{"compound": "monoclinic Y5I8", "space_group": "C2/m, #12", "method": "r²SCAN+rVV10", "maximum local magnetic moment [Bohr magnetons]": 0.31, "saturation magnetic polarisation J_s [T]": 0.01, "abs(P(E_F)) [%]": 13, "energy by which FM order is favored over the best competing order [meV per magnetic atom]": -24}
{"compound": "Dy4Os7Sn6", "space_group": "Im-3m", "method": "DFT (r2SCAN)", "remark": "4f moments left out; the magnetic order is undecided", "maximum local magnetic moment [Bohr magnetons]": 0.26, "saturation magnetic polarisation J_s [T]": 0.06, "abs(P(E_F)) [%]": 35, "energy by which FM order is favored over the best competing order [meV per magnetic atom]": 3}
{"compound": "NaLuMnSc2F12", "space_group": "P3", "method": "DFT (r2SCAN)", "remark": "the magnetic order is undecided", "maximum local magnetic moment [Bohr magnetons]": 4.38, "saturation magnetic polarisation J_s [T]": 0.31, "energy by which FM order is favored over the best competing order [meV per magnetic atom]": 0.0}
{"compound": "Cr2GeAs", "space_group": "P21", "method": "DFT-PBE", "maximum local magnetic moment [Bohr magnetons]": 1.42, "saturation magnetic polarisation J_s [T]": 0.56, "abs(P(E_F)) [%]": 31, "energy by which FM order is favored over the best competing order [meV per magnetic atom]": 8}
{"compound": "orthorhombic HfTiNi", "space_group": "Fmmm, #69", "method": "DFT (r2SCAN)", "remark": "the magnetic order is undecided", "maximum local magnetic moment [Bohr magnetons]": 0.33, "saturation magnetic polarisation J_s [T]": 0.07, "abs(P(E_F)) [%]": 15, "energy by which FM order is favored over the best competing order [meV per magnetic atom]": 2}
{"compound": "orthorhombic vanadium monoxide (VO)", "space_group": "Pbcm, #57", "method": "r²SCAN+U", "maximum local magnetic moment [Bohr magnetons]": 1.98, "saturation magnetic polarisation J_s [T]": 0.00}
{"compound": "tetragonal MgCo2P2", "space_group": "I4/mmm, #139", "method": "DFT (r2SCAN)", "remark": "the magnetic order is undecided", "maximum local magnetic moment [Bohr magnetons]": 0.59, "saturation magnetic polarisation J_s [T]": 0.00, "abs(P(E_F)) [%]": 0.0, "energy by which FM order is favored over the best competing order [meV per magnetic atom]": -2}
{"compound": "ScZrP", "space_group": "P-3m1", "method": "DFT (r2SCAN)", "maximum local magnetic moment [Bohr magnetons]": 0.20, "saturation magnetic polarisation J_s [T]": 0.06, "abs(P(E_F)) [%]": 58, "energy by which FM order is favored over the best competing order [meV per magnetic atom]": 1.8}
{"compound": "Ti3SBr7", "space_group": "P3m1", "method": "r²SCAN+rVV10", "maximum local magnetic moment [Bohr magnetons]": 0.77, "saturation magnetic polarisation J_s [T]": 0.13, "energy by which FM order is favored over the best competing order [meV per magnetic atom]": 2}
{"compound": "hexagonal BaPtBi", "space_group": "P6_3/mmc, #194", "method": "DFT (r2SCAN)", "remark": "the magnetic order is undecided", "maximum local magnetic moment [Bohr magnetons]": 0.09, "saturation magnetic polarisation J_s [T]": 0.03, "abs(P(E_F)) [%]": 46, "energy by which FM order is favored over the best competing order [meV per magnetic atom]": 3}
{"compound": "hexagonal MnCoAs", "space_group": "P-62m, #189", "method": "DFT-PBE", "maximum local magnetic moment [Bohr magnetons]": 3.01, "saturation magnetic polarisation J_s [T]": 0.95, "abs(P(E_F)) [%]": 59, "energy by which FM order is favored over the best competing order [meV per magnetic atom]": 62}
{"compound": "Cu4Au2O7", "space_group": "C2", "method": "r²SCANh", "maximum local magnetic moment [Bohr magnetons]": 0.68, "saturation magnetic polarisation J_s [T]": 0.00, "energy by which FM order is favored over the best competing order [meV per magnetic atom]": -23}